Formula	Symmetry	Functional	Result
Au4ZnIn2Sn3	No. 156	r²SCAN	ρλ product along the least favorable axis 35.2 ×10⁻¹⁶ Ω m²
Ba2AgAl	No. 160	r²SCAN+rVV10	ρλ product along the least favorable axis 41.6 ×10⁻¹⁶ Ω m²; spin polarization of the current 28 %
Ti6CN	No. 12	r²SCAN	ρλ product along the least favorable axis 19.8 ×10⁻¹⁶ Ω m²
Ce6AmO12	No. 148	r²SCAN+U	ρλ product along the least favorable axis 134 ×10⁻¹⁶ Ω m²; spin polarization of the current 100 %
MgGa3	No. 25	r²SCAN	ρλ product along the least favorable axis 8.69 ×10⁻¹⁶ Ω m²
Cu3Au2Ga	No. 65	r²SCAN	ρλ product along the least favorable axis 9.56 ×10⁻¹⁶ Ω m²
Zr2Ni3Ir3	No. 47	r²SCAN	ρλ product along the least favorable axis 23.1 ×10⁻¹⁶ Ω m²; spin polarization of the current -12 %
Ta5S8	No. 194	r²SCAN	ρλ product along the least favorable axis 73.8 ×10⁻¹⁶ Ω m²; spin polarization of the current 7 %
Ca2Ir5B4	No. 69	r²SCAN	ρλ product along the least favorable axis 24.2 ×10⁻¹⁶ Ω m²
Sc4TiPt5	P4/mmm	r²SCAN	ρλ product along the least favorable axis 17.0 ×10⁻¹⁶ Ω m²
Sc4ZrIn5	P4/mmm	r²SCAN	ρλ product along the least favorable axis 69.2 ×10⁻¹⁶ Ω m²
Ba6Pd2Pt	No. 58	r²SCAN	ρλ product along the least favorable axis 78.5 ×10⁻¹⁶ Ω m²
V2Te3	No. 167	r²SCAN	ρλ product along the least favorable axis 50.9 ×10⁻¹⁶ Ω m²; spin polarization of the current 23 %
BaSrPtAl	No. 160	r²SCAN+rVV10	ρλ product along the least favorable axis 58.9 ×10⁻¹⁶ Ω m²; spin polarization of the current -34 %
Y8MgAg2	No. 12	r²SCAN	ρλ product along the least favorable axis 48.8 ×10⁻¹⁶ Ω m²; spin polarization of the current -7 %
Cu(O2)F	No. 20	r²SCAN+rVV10	ρλ product along the least favorable axis 107 ×10⁻¹⁶ Ω m²
Ba3Sn2Bi2	No. 12	r²SCAN+rVV10	ρλ product along the least favorable axis 126 ×10⁻¹⁶ Ω m²
Pd2Pt6Al	P42/mnm	r²SCAN	ρλ product along the least favorable axis 9.39 ×10⁻¹⁶ Ω m²
ZrRuAs	No. 62	r²SCAN	ρλ product along the least favorable axis 21.4 ×10⁻¹⁶ Ω m²